r²SCAN gives Sr₂Cu₂ZnO₂Se₂ (I4/mmm, No. 139) a Cv(50 K) of 76.5 J/(mol K), a Cv(100 K) of 144.0 J/(mol K), a Cv(200 K) of 191.7 J/(mol K), a Cv(298 K) of 207.9 J/(mol K), a Cv(600 K) of 219.6 J/(mol K) and a Cv(1000 K) of 223.2 J/(mol K). r²SCAN predicts that Ru₄Ir₅Zn (P4/mmm, No. 123) has a formation energy relative to the convex hull of 25 meV per atom, a cohesive energy Ec of 6.29 eV per atom, a density of states at the Fermi level of 0.80 per eV per atom, a bare Sommerfeld coefficient of 18.9 mJ/(mol K²), a mass per unit volume of 17.13 g/cm^3 and a heat of formation with spin-orbit effects included of -0.069 eV per atom. PBEsol+DMFT at 600 K with a fixed double counting predicts that GdCoGa5 (P4/mmm) has a spectral weight on magnetic ions normalised to the total at the poorer edge of the DMFT energy gap, assigned 0 if there is no gap or a broad band sets it of 0.00 % and an electronic heat capacity coefficient by DMFT of 4.76 mJ/(mol K²). r²SCAN predicts that Zr₃NbMn₈ (Cm, No. 8) has a formation energy relative to the convex hull of 34 meV per atom, a cohesive energy Ec of 4.21 eV per atom, a density of states at the Fermi level of 0.74 per eV per atom, a bare Sommerfeld coefficient of 20.8 mJ/(mol K²) and a mass per unit volume of 6.92 g/cm^3. r²SCAN predicts that V₆MoFe (Cmmm, No. 65) has a formation energy relative to the convex hull of 32 meV per atom, a cohesive energy Ec of 4.84 eV per atom, a density of states at the Fermi level of 1.05 per eV per atom, a bare Sommerfeld coefficient of 19.76 mJ/(mol K²) and a mass per unit volume of 7.23 g/cm^3. r²SCAN predicts that TiV₁₄Cr (Cmmm, No. 65) has a formation energy relative to the convex hull of 29 meV per atom, a cohesive energy Ec of 4.57 eV per atom, a density of states at the Fermi level of 1.38 per eV per atom, a bare Sommerfeld coefficient of 52.0 mJ/(mol K²) and a mass per unit volume of 6.24 g/cm^3. r2SCAN+rVV10 predicts that K3TlCe3S8 (R-3m) has a formation energy relative to the convex hull of 71 meV per atom, a cohesive energy Ec of 4.57 eV per atom, a density of states at the Fermi level of 1.07 per eV per atom, a bare Sommerfeld coefficient of 37.6 mJ/(mol K²), a mass per unit volume of 3.89 g/cm^3 and a heat of formation with spin-orbit effects included of -1.714 eV per atom. r2SCAN+rVV10 predicts that Bi₂GeSe₄ (R3m, No. 160) has a phonon entropy Sph(50 K) of 55.3 J/(mol K), a phonon entropy Sph(100 K) of 135.8 J/(mol K), a phonon entropy Sph(200 K) of 243.6 J/(mol K), a phonon entropy Sph(298 K) of 310.1 J/(mol K), a phonon entropy Sph(600 K) of 430.5 J/(mol K) and a phonon entropy Sph(1000 K) of 519.4 J/(mol K).